Computed values

* Cr₃Se₃S (Cm): r2SCAN ω_max 320 1/cm, average phonon frequency ⟨ω⟩ 186 1/cm, Debye temp. (from avg. phonon frequency) 356 K, widest gap in the phonon density of states 8 1/cm, vibrational zero-point energy 34.5 meV atom⁻¹, cV(298 K) 0.382 kJ/(kg K)
* Li2B2S5 (Cmcm): r2SCAN ω_max 972 1/cm, average phonon frequency ⟨ω⟩ 347 1/cm, Debye temp. (from avg. phonon frequency) 665 K, widest gap in the phonon density of states 338 1/cm, vibrational zero-point energy 64.4 meV atom⁻¹, cV(298 K) 0.890 kJ/(kg K)
* Ti₅CuSb₂ (I4/mcm): r2SCAN ω_max 343 1/cm, average phonon frequency ⟨ω⟩ 180 1/cm, Debye temp. (from avg. phonon frequency) 346 K, widest gap in the phonon density of states 0 1/cm, vibrational zero-point energy 33.5 meV atom⁻¹, cV(298 K) 0.341 kJ/(kg K)
* BaCaVO(PO₄)₂ (P2₁/c): r2SCAN+U ω_max 1190 1/cm, highest zone-centre LO frequency 1189 1/cm, average phonon frequency ⟨ω⟩ 454 1/cm, Debye temp. (from avg. phonon frequency) 872 K, widest gap in the phonon density of states 253 1/cm, vibrational zero-point energy 84.5 meV atom⁻¹
* AuInS (P2₁/c): r2SCAN ω_max 310 1/cm, highest zone-centre LO frequency 306 1/cm, average phonon frequency ⟨ω⟩ 156 1/cm, Debye temp. (from avg. phonon frequency) 299 K, widest gap in the phonon density of states 16 1/cm, vibrational zero-point energy 29.0 meV atom⁻¹
* SrP₂O₆ (P2₁/c): r2SCAN ω_max 1354 1/cm, highest zone-centre LO frequency 1354 1/cm, average phonon frequency ⟨ω⟩ 503 1/cm, Debye temp. (from avg. phonon frequency) 965 K, widest gap in the phonon density of states 77 1/cm, vibrational zero-point energy 93.5 meV atom⁻¹
* Sm2TiO5 (Pnma): r2SCAN ω_max 874 1/cm, highest zone-centre LO frequency 874 1/cm, average phonon frequency ⟨ω⟩ 342 1/cm, Debye temp. (from avg. phonon frequency) 656 K, widest gap in the phonon density of states 68 1/cm, vibrational zero-point energy 63.6 meV atom⁻¹
* Rb₂AgPS₄ (P1̄): r2SCAN+rVV10 ω_max 580 1/cm, highest zone-centre LO frequency 580 1/cm, average phonon frequency ⟨ω⟩ 193 1/cm, Debye temp. (from avg. phonon frequency) 370 K, widest gap in the phonon density of states 107 1/cm, vibrational zero-point energy 35.9 meV atom⁻¹